compound	space group	case	theory	remark	result	expt.
wurtsalt ZnZrN2	P3m1	-	a thermal average over PBEsol's bands (fitted to HSE06's, with spin-orbit coupling)	-	conductivity effective mass of holes from the HSE06 band structure 0.654 mₑ	-
AgAuGa2Te4	I-4	-	HSE06 with spin–orbit coupling	-	σ/τ at zero doping and T = 300 K 8.4e-06 ×10¹⁸ per Ω m s; σ/τ at zero doping and T = 600 K 0.0074 ×10¹⁸ per Ω m s; σ/τ at zero doping and T = 900 K 0.091 ×10¹⁸ per Ω m s	-
hexagonal moly disilicide	-	free holes	HSE06 with spin–orbit coupling	-	Seebeck coefficient α for a doping density of 1e+18/cm³ at 300 K 497 uV/K; Seebeck coefficient α for a doping density of 1e+19/cm³ at 300 K 302 uV/K; Seebeck coefficient α for a doping density of 1e+20/cm³ at 300 K 127 uV/K; Seebeck coefficient α for a doping density of 1e+21/cm³ at 300 K 36 uV/K	-
orthorhombic PbPa2MoO8	#65	-	DFT (r2SCAN)	-	absolute local spin moment on Mo including SOC 1.05 μ_B	-
U3Si	I4/mmm	started as C2/m	PBEsol+SOC	-	DOS near E_F (about ±0.2 eV) 2.150 states/eV per atom; energy difference ΔE with respect to the Fmmm phase 0.000 meV per atom	-
orthorhombic Zr2MoWGe4Si4	#21	-	DFT (r2SCAN)	-	formation energy from the elements -0.3 eV atom⁻¹	-
orthorhombic Sr3Ga8	#71	(112) surface	DFT (r2SCAN)	-	specific surface energy 0.9 J/m2	-
Ta7Mo	C2/m	-	DFT (r2SCAN)	-	DOS near E_F (about ±0.2 eV) 1.068 states/eV per atom	-
tetragonal La6Sn3O2	#139	-	DFT (r2SCAN)	-	superconducting gap Δ 0.028 meV; London penetration depth λ_L 110 nm; ξ 1700 nm; phonon-enhanced Sommerfeld coefficient 19 mJ/(K² mol of formula units); DOS at E_F summed over both spin channels 0.52 per eV per atom; unscreened plasma energy ħω_pl 2.2 eV	-
LiZnCl3	-	neutral Li vacancy in a sheet, 40-atom cell	DFT (r2SCAN)	doubtful	work function 8.1 eV	-
tetragonal Ba2TaSnO6	#123	-	r2SCAN+rVV10	-	DOS near E_F (about ±0.2 eV) 0.113 states/eV per atom	-
orthorhombic KNH2SO3 (potassium amidosulfonate)	#57	-	DFT (r2SCAN)	-	u_rms(K) along a at 298 K 0.149 Å; rms displacement of K along the b axis at 298 K 0.149 Å; rms vibrational amplitude of potassium in the c direction at 298 K 0.145 Å; u_rms(N) along a at 298 K 0.160 Å; rms displacement of N along the b axis at 298 K 0.126 Å; rms vibrational amplitude of nitrogen in the c direction at 298 K 0.151 Å	-
sodium(110) on top of vanadium pentoxide (001)	-	-	r2SCAN+rVV10	-	shortest nearest-neighbor distance across the interface 2.28 Å; interfacial dipole shift -4.35 eV	-
monoclinic ZrSe3 (zirconium triselenide)	#11	-	HSE06+D3	-	theoretical energy gap 0.7 eV	optical gap = 1.2 eV (ZrSe3 type, optical absorption)
sinoite (disilicon dinitride oxide)	-	N–H defect pair (N_O–H_i)	PBE0	-	ε(0/+) − E_v 0.40 eV; ε(2-/0) − E_v 5.91 eV	-
tetragonal Ba2Ag4SnGe3	#115	neutral Ag-site vacancy (VAg) (site 3 of 3), calculated in a cell of 40 atoms	DFT (r2SCAN)	-	mean outward displacement of first-shell atoms from the defect site -0.155 Å; largest displacement of a host atom 0.501 Å	-
trigonal AlSiTe3	#162	free holes	HSE06 with spin–orbit coupling	-	Seebeck coefficient α for a doping density of 1e+18/cm³ at 300 K 419 uV/K; Seebeck coefficient α for a doping density of 1e+19/cm³ at 300 K 233 uV/K; Seebeck coefficient α for a doping density of 1e+20/cm³ at 300 K 119 uV/K; Seebeck coefficient α for a doping density of 1e+21/cm³ at 300 K 76 uV/K	-
tetragonal MgTaMoO6	#102	absolute temperature 300 K	r2SCAN+U	-	lattice thermal conductivity 3.3 W m⁻¹ K⁻¹; κ_L (isotopically pure) 3.3 W m⁻¹ K⁻¹; κ_L at 100 nm grain size 2.7 W m⁻¹ K⁻¹; phonon thermal diffusivity D_ph 1.2 mm²/s; isochoric heat capacity per unit volume 2.76 MJ/(m³ K); heat-capacity-weighted anharmonic phonon linewidth as a percentage of frequency 5.5	-
interface between YRh2 and silicon(110)	-	-	DFT (r2SCAN)	-	areal energy density of the interface -0.94 J/m2	-
tetragonal In2TeO6 (indium tellurate)	#136	-	DFT (r2SCAN)	-	Te 5p PDOS per atom integrated over occupied states 1.2; barycentre of the filled part of the Te 5p band referenced to the valence band edge E_v -5.40 eV; O 2p PDOS per atom integrated over occupied states 5.0; barycentre of the filled part of the O 2p band referenced to the valence band edge E_v -2.45 eV	-
orthorhombic FeNiRhIr	#25	-	DFT (r2SCAN)	-	largest sphere-integrated spin magnetisation 3.13 μ_B	-
AsSeI	P21/m	-	DFT (r2SCAN)	-	effective mass of electrons 0.23 mₑ	-
rhombohedral CaB2GeO6	#148	-	DFT (LDA)	-	stiffness matrix element C13 92.65 GPa; stiffness matrix element C33 169.9 GPa; stiffness matrix element C44 58.36 GPa; polycrystalline Poisson's ratio ν (Hill average) 0.285; longitudinal sound velocity v_l (polycrystalline) 7.998 km s⁻¹; shear sound speed (polycrystalline) 4.385 km s⁻¹	-
tetragonal Cd3HgTl4Cl4	#121	-	HSE12	-	volume 31 Å³ per atom	-
triclinic BaSrAmSbO6	#2	-	hybrid DFT (HSE06)	-	theoretical energy gap 2.9 eV	-
monoclinic Cs3La2NpS6	#12	-	r2SCAN+rVV10	-	largest sphere-integrated spin magnetisation 3.65 μ_B	-
hexagonal Ru5Ir	#189	(10-10) surface, t_film = 8.1 Å	PET-OMat-S (machine-learned potential)	-	specific surface energy 3.3 J/m2	-
cubic VW	#227	+1.5% biaxial strain parallel to (111)	PET-OMat-S (machine-learned potential)	-	min. optical phonon freq. at Γ (imag. as negative) 173.9 cm⁻¹	-
R-3m Sb(01-15) on F-43m GaAs(100)	-	-	r2SCAN+rVV10 with HSE06 band edges	this method failed a lab check: a barrier's change between two metals on one substrate	E_c − E_F at the interface 0.64 eV; E_F − E_v at the interface 0.66 eV	Sb on GaAs: Schottky barrier for electrons = 0.86 eV (300 K), Schottky barrier for holes = 0.58 eV (p-type, 0.4 ML Ga interlayer)
monoclinic Cr5SnSe8	#8	Mössbauer signal from 119Sn nuclei	DFT (r2SCAN)	-	δ(Sn) relative to CaSnO3 or SnO2 3.56 mm/s; quadrupole splitting ΔE_Q of Sn -0.40 mm/s; electric field gradient V_zz at Sn 4.72 ×10²¹ V/m²; EFG asymmetry (Sn) 0.24	-
rhombohedral Tl3Ce3ZrSe8	#166	-	r2SCAN+rVV10	-	site-projected magnetic moment of Ce 1.01 μ_B	-
monoclinic Hf2Cr2C3	#12	(100) surface, outermost layer Hf, subsurface Cr	DFT (r2SCAN)	-	work function 4.1 eV	-